Computed values

* rhombohedral La₂ZnCoO₆ (lanthanum zinc cobalt oxide) (R3̄): r²SCAN+U electric field gradient V_zz at La 7.60 ×10²¹ V/m², η of the EFG at La 0.00, magnitude of C_Q(La) 37.8 MHz, maximum lanthanum nuclear quadrupole resonance (NQR) frequency 8.11 MHz, electric field gradient V_zz at Zn 0.74 ×10²¹ V/m², η of the EFG at Zn 0.00
* orthorhombic Ag₅AuZn₆ intermetallic (Immm): DFT (r2SCAN) interband imaginary permittivity ε″ at 0.5 eV 39, interband imaginary permittivity ε″ at 0.75 eV 10, interband imaginary permittivity ε″ at 1 eV 4.3, interband imaginary permittivity ε″ at 1.25 eV 2.3, interband imaginary permittivity ε″ at 1.5 eV 1.4, interband imaginary permittivity ε″ at 2 eV 5.0
* monoclinic Sr₃Ge₂As₄ (P2₁/c): r²SCAN+rVV10 second-order elastic constant C46 10.6 GPa
* Bi0.75Eu0.25VO4 (I41/amd), random alloy: DFT (r2SCAN) V/N 14.2 Å^3/atom
* tetragonal Al₄Sr₇O₁₂Te (P4/mmm): DFT (r2SCAN) net magnetization 0.00 μB/atom
* W6MoCr (P4/mmm): DFT (r2SCAN) average net Bader charge per W atom -0.10 e, average net Bader charge per Mo atom 0.18 e, average net Bader charge per Cr atom 0.41 e
* rhombohedral Ca₂Pd₃Al intermetallic (R3̄m), (011̄2) facet, top layer half a plane of PdAl, then Ca: DFT (r2SCAN) perpendicular relaxation of the outermost aluminum atoms away from the slab's central plane -0.20 Å, perpendicular relaxation of the outermost palladium atoms away from the slab's central plane -0.20 Å
* gamma-GaSe: r²SCAN+D3(BJ) lowest q = 0 optical phonon frequency ν_opt (minus sign if imaginary) 59.50 cm⁻¹
* hexagonal La₃TiAs₅ (lanthanum titanium arsenide) (P6₃/mcm), holes: HSE06 + SOC max. power factor/τ (T = 300 K) 2.7 ×10¹⁰ W/(m K² s), max. power factor/τ (T = 600 K) 7.7 ×10¹⁰ W/(m K² s), max. power factor/τ (T = 900 K) 13 ×10¹⁰ W/(m K² s)
* monoclinic Sr₇W₄O₁₉ (strontium tungsten oxide) (C2/m): DFT (r2SCAN) G-modulus 51.7 GPa, elastic modulus 135 GPa, Poisson's coefficient ν 0.30, calculated density 6.91 g/cm³, K 113 GPa, Ranganathan–Ostoja-Starzewski anisotropy index 1.2
* AgSi2As3 (Cc): DFT (r2SCAN) calculated density 4.840 g/cm³, average nearest-neighbor distance 2.375 Å, lattice constant a 6.856 Å, b 12.05 Å, c-axis lattice parameter 6.785 Å, conventional unit cell angle β 107.8 degrees
* cubic ordered MgS₀.₂₅Se₀.₇₅ (Pm3̄m), +1.6% uniaxial deformation along [110]: DFT (r2SCAN) strain energy per atom 1.804 meV/atom, longitudinal stress in uniaxial tension (+) or compression (−) 1.848 GPa